Computed values

r²SCAN+U run on Cs3MoF6 in No. 139 finished: saturation magnetic polarisation J_s = 0.15 T
r²SCAN run on yttrium dodecaboride (YB12) in No. 225, B 1s level, reference: ZrB2, in space group 191 finished: E_B referred to the Fermi level = 187.05 eV, XPS chemical shift = -0.85 eV, core-level binding energy shift due to initial-state effects = -0.93 eV, final-state contribution to the core-level shift = 0.08 eV
r²SCAN+rVV10 run on Au3NbSe4 in No. 215 finished: band gap pressure coefficient = 61.4 meV/GPa, computed volumetric deformation potential of the energy gap = -2.21 eV, computed rate of change of the minimum vertical gap with the natural logarithm of volume = 1.31 eV, bulk modulus = 35.9 GPa
HSE03 run on Rb3AgI2 in No. 71 finished: bulk modulus B_0 = 8 GPa
r²SCAN+rVV10 run on niobium(III) iodide (NbI3) in No. 12 finished: C46 = 0.2 GPa
r²SCAN+rVV10 run on EuAl2Br8 in No. 13 finished: saturation magnetic polarisation J_s = 0.23 T
GGA-PBEsol run on CaCu2SiS4 in I-42m finished: volume = 19.1 Å³/atom
r²SCAN run on Mg3Rh3Sn in No. 166 finished: shear modulus = 68.1 GPa, elastic modulus = 172 GPa, Poisson's ratio (μ) = 0.26, density = 6.97 g/cm^3, bulk modulus = 118 GPa, A_U = 0.08
r²SCAN+rVV10 run on La4Te3 in No. 220 finished: EFG tensor eigenvalue V_zz for La = -2.49 ×10²¹ V/m², EFG asymmetry (La) = 0.00, La quadrupolar coupling magnitude = 12.4 MHz, highest zero-field quadrupole resonance frequency of the La nuclei = 2.66 MHz, EFG tensor eigenvalue V_zz for Te = 7.01 ×10²¹ V/m², EFG asymmetry (Te) = 0.00
r²SCAN run on Pd3Bi2As2 in No. 14 finished: EFG tensor eigenvalue V_zz for Bi = 22.2 ×10²¹ V/m², EFG asymmetry (Bi) = 0.45, Bi quadrupolar coupling magnitude = 227 MHz, highest zero-field quadrupole resonance frequency of the Bi nuclei = 37.2 MHz, EFG tensor eigenvalue V_zz for As = 12.0 ×10²¹ V/m², EFG asymmetry (As) = 0.42
r²SCAN run on CsNbB2O6 in No. 31 finished: energy of cohesion = 6.37 eV/atom
HSE run on RbYO2 in No. 166, Y self-interstitial finished: (+1/+3) transition level above the valence band = 3.79 eV, (+1/+3) transition level below the conduction band = 1.37 eV
r²SCAN run on Ta2NiRuSn2 in No. 122 finished: maximum longitudinal piezoelectric modulus e = 1.03 C m⁻², maximum longitudinal piezoelectric strain coefficient = 6.4 pC/N, largest piezoelectric shear constant d = 11.2 pC/N, magnitude of the hydrostatic piezoelectric strain constant = 0.0 pC/N, maximum g_33 over all directions = 23.1 mV m/N, square of the maximum thickness-mode electromechanical coupling factor = 1.4 %
r²SCAN+rVV10 run on Ba6Bi2ON in Fm-3m finished: Ba 5p PDOS per atom integrated over occupied states = 5.9, mean energy of the filled barium 5p states measured from the Fermi level = -14.56 eV, Bi 6s PDOS per atom integrated over occupied states = 1.8, mean energy of the filled bismuth 6s states measured from the Fermi level = -10.93 eV, Bi 6p PDOS per atom integrated over occupied states = 4.7, mean energy of the filled bismuth 6p states measured from the Fermi level = -2.50 eV
r²SCAN run on MnPd4PtP in No. 123 finished: computed E_g = 0.00 eV
PET-MAD-S 1.6 (machine-learned potential) run on ZrPdAl in Imma finished: lowest zone-center optical phonon frequency (negative if imaginary) = 94.91 cm^-1
r²SCAN run on Sr6Ca2N4Se in R3m, -0.8% biaxial strain in the (0001) plane finished: lowest zone-center optical phonon frequency (negative if imaginary) = 57.39 cm^-1
r²SCAN+rVV10 run on TlBa6I5 in C2/m finished: DOS(E_F) (with SOC) = 0.44 per eV per atom
r²SCAN run on Zr4Mn3Fe3CoRu in No. 156 finished: formation enthalpy = -0.23 eV/atom
r²SCAN+SOC run on Y2BC3 in Imm2 (remark: doubtful: it includes the strain energy of another functional's geometry) finished: YB2–YC2 mixing energy (P6/mmm endmembers as reference) = 273.2 meV per atom
r²SCAN+rVV10 run on NiTe2(0001) on KNdTe2(0001) finished: shortest interatomic distance across the interface = 3.36 Å, interface dipole Δ = 2.32 eV
r²SCAN run on ordered Hf0.5Ti1.5P in No. 107, neutral vacancy on the Hf sublattice, Hf-rich finished: E_f (unrelaxed) = 3.68 eV
r²SCAN+rVV10 and r²SCAN run on SeS in P212121 (remark: signs depend on the cell's orientation) finished: piezoelectric polarisation per unit strain, e14 = 0.00 C m⁻², piezoelectric polarisation per unit strain, e25 = -0.02 C m⁻², piezoelectric polarisation per unit strain, e36 = -0.03 C m⁻²
HSE run on K3PO4 in Pnma finished: computed smallest valence-to-conduction band separation at the same k-point = 5.82 eV, computed E_gap with SO coupling = 5.82 eV
r²SCAN run on MnNiIrGa in No. 119 finished: bulk modulus B_0 = 200 GPa
vdW-DF-cx run on Mg2Cu3As in No. 166 finished: volume = 14.9 Å³/atom
r²SCAN run on BaCa2Zn in No. 139 finished: Im ε_inter at ħω = 0.5 eV = 82, Im ε_inter at ħω = 0.75 eV = 36, Im ε_inter at ħω = 1 eV = 30, Im ε_inter at ħω = 1.25 eV = 21, Im ε_inter at ħω = 1.5 eV = 18, Im ε_inter at ħω = 2 eV = 6.8
r²SCAN+rVV10 run on ordered Mg0.25Cd0.75S in No. 215 finished: energy spacing of the two uppermost valence bands = 0.00 eV
r²SCAN run on ScPt2Ge in P63/mmc finished: λ_dip (reflectance) = 480 nm, reflectivity at the dip = 34 %
r²SCAN run on ZrPd8Bi2 in No. 2 finished: volume = 17.1 Å³/atom
HSE run on Mg6Cd2Zn4Te3Se9 in No. 6 finished: optical absorption threshold at 10 per micron = 3.512 eV, optical reflectance for 589 nm light = 20.08 %, 589 nm refractive index = 2.623, extinction coefficient κ (λ = 589 nm) = 0.058, 193 nm refractive index = 2.528, extinction coefficient κ (λ = 193 nm) = 2.076
r²SCAN run on Ca2Rh3P3 in No. 71, (001) slab finished: surface energy σ = 1.03 J m-2